Calculated properties

formula	space group	case	theory	remark	result	lab value
Cr2 N1 Zn1	No. 63	-	DFT-HSE06	-	computed bandgap 0.00 eV	-
Ag3 Al1 Ga2 S6	No. 159	+2.4% axial strain in the [11-20] direction	PET-OMat-S (machine-learned potential)	-	average volume per atom 19.4 A^3/atom	-
FrGdGeS4	P212121	-	r²SCAN+rVV10	-	occupation n_5d per Gd atom 1.7; occupation n_4f per Gd atom 7.1; centre of gravity of the occupied Gd 4f states with respect to the top of the valence band -4.10 eV; occupation n_4s per Ge atom 1.1; centre of gravity of the occupied Ge 4s states with respect to the top of the valence band -9.72 eV; occupation n_4p per Ge atom 2.2	-
Ba1 Ca1 N3 Re1	No. 194	-	DFT-r2SCAN	-	me* 2.20 m_e	-
Au4 Ga1 Sb1 Sn2	No. 10	-	DFT-r2SCAN	-	average Au Bader charge -0.69 e; average Ga Bader charge 0.63 e; average Sn Bader charge 0.80 e; average Sb Bader charge 0.56 e	-
H1 O3 P1 Rb2	No. 62	-	DFT-r2SCAN	-	average volume per atom 18.0 A^3/atom	-
TlCrO2Cl2	Pmm2	spins alternating (100) planes	PBE0	-	magnetic moment 0.00 μ_B/atom	-
SnS/ZrSeS van der Waals heterostructure	-	-	HSE06 with r²SCAN's spin-orbit shift	-	computed band gap of the bottom layer 1.38 eV; computed band gap of the top layer 2.13 eV	-
a-Se0.47Sb0.31Ge0.22	-	-	r²SCAN with HSE06's shift	a learned potential made the glass	refractive index at a wavelength of 1550 nm 3.819	-
δ-aluminum oxyhydroxide	No. 31	-	BLYP	-	enthalpy of formation -2.33 eV/atom	AlO(OH) (boehmite, Cmcm): formation enthalpy -990.4 kJ/mol (298.15 K)
Cr2 Te4 V1	No. 12	(0 0 1)-oriented surface, terminated by a half layer of Cr over Te	DFT-r2SCAN	-	workfunction 4.58 eV	-
Ba1 Pd1 S2	No. 63	-3% equibiaxial strain in (001)	optB88-vdW	doubtful	me* 0.54 m_e	-